DFT results

Q: What does DFT (r2SCAN) give for layered perovskite strontium pyroniobate (space group Cmc2<sub>1</sub>)?
A: The lowest zone-center optical phonon frequency (negative if imaginary) is 49.10 cm-1.

Task: estimate the DFT (r2SCAN) result for beta-bismuth tetratitanate (remark: has imaginary modes).
Answer: ε<sub>inf</sub> 6.17, refractive index 2.48, double refraction 0.198, optical reflectivity at photon energies below E<sub>g</sub> 0.181, electronic part of the polarisability (α<sub>el</sub>) 31.3 Å³ per formula unit and highest longitudinal-optic (LO) polar mode frequency 967 cm-1

Task: estimate the r²SCAN+rVV10 shifted to the HSE06 gap result for CaTb2Te4 (space group P2/m).
Answer: static refractive index n(0) 2.76, ε<sub>inf</sub> 7.61, refractive index at 589 nm 3.28, static electronic birefringence 0.171, Δn at 589 nm 0.425 and direct absorption edge (α = 1 μm⁻¹) 2.35 eV

Task: estimate the DFT-PBEsol result for AsCa<sub>4</sub>ClSSe (space group I-4m2).
Answer: volume 24.3 A^3/atom

Task: estimate the hybrid DFT (HSE06) result for a nearest-neighbor F<sub>i</sub>–Sb<sub>Si</sub> pair in c-silicon.
Answer: binding energy for Sb<sub>Si</sub><sup>+</sup> + F<sub>i</sub><sup>+</sup> -> (Sb<sub>Si</sub>-F<sub>i</sub>)<sup>2+</sup> (isolated defects minus complex) -0.46 eV and binding energy for Sb<sub>Si</sub><sup>+</sup> + F<sub>i</sub><sup>-</sup> -> (Sb<sub>Si</sub>-F<sub>i</sub>)<sup>0</sup> (isolated defects minus complex) 0.75 eV

Q: What does SCAN give for CuH<sub>3</sub>K (space group I4/mmm) (remark: doubtful: it includes the strain energy of another functional's geometry)?
A: The formation energy is -0.08 eV/atom.

Task: estimate the DFT (r2SCAN) result for SrPt3In3 (space group P63/m).
Answer: spectral reflectance R(λ) at 450 nm 50 %, spectral reflectance R(λ) at 550 nm 55 %, spectral reflectance R(λ) at 633 nm 61 % and spectral reflectance R(λ) at 650 nm 62 %

Q: What does a learned potential give for a-Se<sub>74</sub>Ge<sub>26</sub>?
A: The density is 3.871 g/cm³, the atomic number density is 30.15 atoms/nm³ and the ⟨r⟩ is 2.527.

Q: What does r²SCAN+U give for Ba<sub>2</sub>CrO<sub>4</sub> (space group P2<sub>1</sub>/c)?
A: The volume magnetization μ<sub>0M</sub> is 0.098 T.

Task: estimate the r²SCAN+rVV10 result for bcc tungsten(110) grown on orthorhombic AlGaN<sub>2</sub>(010) [wurtzite (10-10)], lattice match 2 (remark: this method failed a lab check: work of separation).
Answer: work of separation 3.29 J m⁻²

Task: estimate the r²SCAN+rVV10 shifted to the HSE06 gap result for Cl<sub>4</sub>GaH<sub>4</sub>P (space group I4<sub>1</sub>/a).
Answer: direct absorption edge (α = 1 μm⁻¹) 6.16 eV, theoretical onset–gap separation (E<sub>onset</sub> − E<sub>gap</sub>) 0.26 eV, direct absorption edge (α = 10 μm⁻¹) 6.43 eV, direct contribution to the absorption coefficient at 589 nm 0.00 per μm and theoretical maximum power conversion efficiency of a 0.5 μm thick solar cell from direct absorption 0.0 %

Q: What does DFT-PBEsol give for the neutral point defect Al<sub>i</sub> in ordered In<sub>0.75</sub>Al<sub>0.25</sub>P<sub>0.5</sub>As<sub>0.5</sub> (space group P3m1) (32-atom supercell) (remark: doubtful)?
A: The net spin magnetic moment per cell is 0.104 μ_B and the largest on-site spin moment is 0.006 μ_B.